Calculated properties

r²SCAN+rVV10 predicts that CdGa2I2Br2 in C2/m has a unit cell volume of 453.6 Å³, a number of atoms in the cell of 14 and a volume per atom of 32.40 Å³.
r²SCAN+rVV10 gives C2H6AuO2PS2 in P-1 a cell volume of 713.4 Å³ and a number of formula units Z of 4.